Task: estimate the r2SCAN+U result for MgMn2O4 (I41/a).
Answer: average electron effective mass 1.70 m_0

Task: estimate the DD-RSH-CAM result for the point defect H_{i} in tetragonal N2SrTi (P4/nmm, No. 129) (remark: further charges may be stable).
Answer: (−/+) defect level above the top of the valence band 2.28 eV and (−/+) defect level below the bottom of the conduction band 0.06 eV

Task: estimate the PBEsol result for orthorhombic Br2CdLa2O4Pb (Amm2, No. 38).
Answer: cell volume per atom 21.3 Å3/atom

Q: What does HSE06 + SOC give for hole transport in tetragonal CuLaOS (P4/nmm, No. 129)?
A: The thermoelectric power (TEP) at 600 K with doping of 1e+18 per cubic centimetre is 679 uV/K, the thermoelectric power (TEP) at 600 K with doping of 1e+19 per cubic centimetre is 481 uV/K, the thermoelectric power (TEP) at 600 K with doping of 1e+20 per cubic centimetre is 286 uV/K and the thermoelectric power (TEP) at 600 K with doping of 1e+21 per cubic centimetre is 109 uV/K.

Q: What does r²SCAN give for Ni15Cu4Ga (P4/mmm)?
A: The D(EF) is 0.76 per eV per atom.

Q: What does r2SCAN + SOC give for monoclinic C10H12N4O5S2Zn (C2/c, No. 15)?
A: The valence-band spin splitting is 0.00 meV, the spin-splitting coefficient αVB is 0.00 eV Å, the conduction band spin-splitting energy is 0.00 meV and the linear spin-splitting coefficient of the conduction band is 0.00 eV Å.

Q: What does r2SCAN + SOC give for monoclinic BiCuSe3Sr (P21/m, No. 11) (remark: The undoped crystal's own electrons and holes change the coefficient by 10 μV/K or more up to 10¹⁸ per cm³ at 300 K, up to 10¹⁹ at 600 K and up to 10²⁰ at 900 K, and the second set's often at heavier doping and lower temperature too. Those values, of which some even have their sign reversed, hang on the gap, and on giving electrons and holes the same relaxation time. r2SCAN usually makes a gap too narrow. HSE06 gives these bands a gap of 0.93 eV)?
A: The relaxation-time-normalized electrical conductivity of the undoped crystal along its most conductive axis at 300 K is 0.018 ×10¹⁸ per Ω m s, the relaxation-time-normalized electrical conductivity of the undoped crystal along its most conductive axis at 600 K is 1.0 ×10¹⁸ per Ω m s, the relaxation-time-normalized electrical conductivity of the undoped crystal along its most conductive axis at 900 K is 4.1 ×10¹⁸ per Ω m s, the σ/τ (no doping, second principal direction, T = 300 K) is 0.0045 ×10¹⁸ per Ω m s, the σ/τ (no doping, second principal direction, T = 600 K) is 0.23 ×10¹⁸ per Ω m s and the σ/τ (no doping, second principal direction, T = 900 K) is 0.85 ×10¹⁸ per Ω m s.

Q: What does r²SCAN give for monoclinic Ca2Cu3Si2 (C2/m, No. 12)?
A: The orbital-resolved DOS at EF for Ca 3d (eV⁻¹ per Ca atom) is 0.53, the orbital-resolved DOS at EF for Cu 3d (eV⁻¹ per Cu atom) is 0.097 and the orbital-resolved DOS at EF for Si 3p (eV⁻¹ per Si atom) is 0.36.

Task: estimate the r2SCAN+rVV10 result for hexagonal Pt2B(10-10) on cubic ZnGa2O4(111) (remark: this method failed a lab check: work of separation).
Answer: W_sep 2.88 J m-2

Task: estimate the r²SCAN result for hexagonal DyGeLi (P-62m, No. 189).
Answer: unscreened plasma frequency 0.81 eV, root mean square (RMS) electron velocity on the Fermi surface 3.74 ×10⁵ m/s, ρ0 × λ 323 ×10⁻¹⁶ Ω m², ωp,min 0.55 eV, maximum plasma frequency 1.16 eV and ρ × λ (best axis) 183 ×10⁻¹⁶ Ω m²

Task: estimate the HSE06@PBE result for rhombohedral O6SbSr2Ta (R-3, No. 148) (under an applied pressure of 6 GPa).
Answer: computed E_gap 2.39 eV

Q: What does r2SCAN + SOC give for K2NaInI4 (P2/m)?
A: The valence-band spin splitting is 0.00 meV, the spin-splitting coefficient αVB is 0.00 eV Å, the conduction band spin-splitting energy is 0.00 meV and the linear spin-splitting coefficient of the conduction band is 0.00 eV Å.

Q: What does HSE06 give for tetragonal Fe3Mn3Ni2Pt2 (P4mm, No. 99) (under an applied pressure of 1.5 GPa)?
A: The computed E_gap is 0.00 eV.

Task: estimate the r²SCAN result for hexagonal CsH4LiN2 (P6222, No. 180).
Answer: total (electronic + ionic) dielectric constant 12.1

Q: What does r²SCAN give for monoclinic AuCrS4 (P2/m, No. 10) (temperature: 300 K)?
A: The κ_lat (a axis) is 10 W/(m K), the phonon thermal conductivity along b is 46 W/(m K) and the lattice thermal conductivity along the c axis is 13 W/(m K).

Task: estimate the r2SCAN+rVV10 result for monoclinic Sb4Se3Te3 (Cm, No. 8).
Answer: shear modulus 20.1 GPa, E 49.8 GPa, transverse contraction ratio 0.24, ρ 6.11 g/cc, hydrostatic bulk modulus 28.6 GPa and AU 1.7